Computed values

formula  space group  theory  result
Y2ScAs2  P4/mbm, No. 127  r²SCAN  total spin moment 0.8 μB/formula unit
NaSrHO  Amm2, No. 38  r²SCAN  magnetic moment per formula unit 0.00 μB